Computed values

r2SCAN run on PtSrSeO6 in P312, trigonal finished: hull distance = 94 meV/atom, E_coh per atom = 4.36 eV atom⁻¹, theoretical density = 6.35 g/cm^3, formation enthalpy with spin-orbit coupling = -1.360 eV atom⁻¹
HSE06 run on ScY3O6 in R-3, rhombohedral, O 1s core electrons finished: binding energy relative to the valence band maximum = 525.96 eV
HSE06 run on Na3Li2IO6 in C2/m finished: computed energy band gap = 4.22 eV
HSEsol run on Ga8Be3GeSi2B2As16 in P-4, tetragonal finished: magnetic moment = 0.00 Bohr magnetons per atom
r2SCAN run on TiTl2F6 in P-3m1, trigonal, (01-11)-oriented surface, terminated by 2 F, with F beneath finished: specific surface energy = 0.17 J/m²
DD-PBE0 run on GaO in Immm, +3% biaxial strain in the (001) plane finished: computed energy band gap = 2.92 eV
r2SCAN run on Y0.25La0.75B6 in Pm-3m, random alloy finished: E_f = -0.59 eV atom⁻¹
r2SCAN with HSE06 band edges run on Ru3Be on amorphous HfO2 (remark: a learned potential made the glass; doubtful) finished: p-type Schottky barrier height = 3.632 eV